Computed values

r²SCAN+rVV10 predicts that Rb2NaRhCl6 (space group P-3m1) has a constant-volume heat capacity at 50 K of 91 J/(mol K), a constant-volume heat capacity at 100 K of 163 J/(mol K), a constant-volume heat capacity at 200 K of 219 J/(mol K), a constant-volume heat capacity at 298 K of 234 J/(mol K), a constant-volume heat capacity at 600 K of 245 J/(mol K) and a constant-volume heat capacity at 1000 K of 248 J/(mol K).
r²SCAN gives Ta6Mo5Ga (space group Immm) an energy above the convex hull of 34 meV per atom, an E_coh of 6.76 eV per atom, a DOS(EF) of 0.57 per eV per atom, an unrenormalised electronic heat capacity coefficient of 16.2 mJ/(mol K²), a ρ_calc of 13.6 g/cm^3 and a DFT+SOC formation energy of -0.207 eV per atom.
r²SCAN predicts that Ru4Al3Sn (space group Im-3m) has an average linear CTE at room temperature of 8.015 ppm/K, a Grüneisen γ(300 K) of 1.948, an isobaric heat capacity Cp at room temperature of 187.04 J/(mol K) and an entropy at 298.15 K of 216.32 J/(mol K).
PBEsol+DMFT predicts that MoIr (space group P4/mmm) has an electronic specific heat coefficient of 2.568 mJ/(mol K²).
r²SCAN gives ordered Sc₃In₁.₅Al₀.₅ (space group P2₁/m) an energy above the convex hull of 56 meV per atom, an E_coh of 3.93 eV per atom, a DOS(EF) of 0.57 per eV per atom, an unrenormalised electronic heat capacity coefficient of 6.70 mJ/(mol K²) and a ρ_calc of 4.80 g/cm^3.
r²SCAN+rVV10 predicts that BaCuPuSe₄ (space group P2₁/m) has an energy above the convex hull of 24 meV per atom, an E_coh of 4.45 eV per atom, a DOS(EF) of 0.35 per eV per atom, an unrenormalised electronic heat capacity coefficient of 5.74 mJ/(mol K²), a ρ_calc of 7.15 g/cm^3 and a DFT+SOC formation energy of -1.466 eV per atom.
r²SCAN gives Ni₅RuGa₆ (space group Cmmm) an energy above the convex hull of 55 meV per atom, an E_coh of 4.23 eV per atom, a DOS(EF) of 0.44 per eV per atom, an unrenormalised electronic heat capacity coefficient of 12.6 mJ/(mol K²) and a ρ_calc of 9.19 g/cm^3.
r²SCAN gives Au₃In (space group Pmmn) a vibrational entropy at 50 K of 55.2 J/(mol K), a vibrational entropy at 100 K of 110.4 J/(mol K), a vibrational entropy at 200 K of 175.6 J/(mol K), a vibrational entropy at 298 K of 214.4 J/(mol K), a vibrational entropy at 600 K of 284.0 J/(mol K) and a vibrational entropy at 1000 K of 334.8 J/(mol K).
r²SCAN gives Sr₁₁Zn₄In₉ (space group Cmmm) an energy above the convex hull of 49 meV per atom, an E_coh of 2.40 eV per atom, a DOS(EF) of 0.48 per eV per atom, an unrenormalised electronic heat capacity coefficient of 27.4 mJ/(mol K²) and a ρ_calc of 5.08 g/cm^3.
r²SCAN+rVV10 gives Fe₂NbS₃ (space group P2₁/m) an energy above the convex hull of 154 meV per atom, an E_coh of 5.01 eV per atom, a DOS(EF) of 0.18 per eV per atom, an unrenormalised electronic heat capacity coefficient of 2.52 mJ/(mol K²) and a ρ_calc of 4.54 g/cm^3.
PBEsol+DMFT predicts that Ti₅TaCo₆ (space group Cmmm) has an electronic specific heat coefficient of 73.73 mJ/(mol K²).
r²SCAN gives Ca₂Rh₄GaAs₃ (space group P-4m2) an energy above the convex hull of 50 meV per atom, an E_coh of 4.60 eV per atom, a DOS(EF) of 0.43 per eV per atom, an unrenormalised electronic heat capacity coefficient of 10.2 mJ/(mol K²) and a ρ_calc of 7.40 g/cm^3.
r²SCAN gives La₄AgGa (space group P4/mcc) an energy above the convex hull of 68 meV per atom, an E_coh of 3.85 eV per atom, a DOS(EF) of 1.12 per eV per atom, an unrenormalised electronic heat capacity coefficient of 15.78 mJ/(mol K²) and a ρ_calc of 6.78 g/cm^3.
PBEsol+DMFT predicts that an atomically thin sheet of TaMnTe₂ (space group P2₁/c) (1L) (remark: doubtful: the k-mesh, or the interpolation on it, may be too coarse) has an electronic specific heat coefficient of 25.924 mJ/(mol K²).
PBEsol+DMFT gives an atomically thin sheet of PdBr₃ (space group C2/m) (2-layer stack) an electronic specific heat coefficient of 3.700 mJ/(mol K²).
r²SCAN gives Fr₂Am₃O₆ (space group C2/m) an energy above the convex hull of 0.0 meV per atom, a DOS(EF) of 0.33 per eV per atom, an unrenormalised electronic heat capacity coefficient of 8.5 mJ/(mol K²), a ρ_calc of 8.85 g/cm^3 and a DFT+SOC formation energy of -2.722 eV per atom.